Simulation summary

[LDA] Bi3AsSe6 [R3m], -1% biaxial strain in the (0001) plane: energy relative to the unstrained structure = 1.632 meV per atom, average in-plane stress (σxx + σyy)/2 (tensile > 0) = -1.025 GPa
[Tersoff (force field)] beryllium oxide (BeO) [No. 136], ε_biax = +2.4% in the (001) plane, all other strains zero: energy relative to the unstrained structure = 13.62 meV per atom, average in-plane stress (σxx + σyy)/2 (tensile > 0) = 10.48 GPa
[PET-OMAD-S (machine-learned potential)] Ag2Cd2InGa [Pm], +1.2% biaxial strain in the (001) plane: energy relative to the unstrained structure = 1.266 meV per atom, average in-plane stress (σxx + σyy)/2 (tensile > 0) = 0.841 GPa
[GGA-PBEsol] aluminum tetraoxycarbide (Al4CO4) [No. 36], +2% uniaxial deformation along [010]: energy relative to the unstrained structure = 1.833 meV per atom, axial stress under uniaxial loading (tensile positive) = 2.375 GPa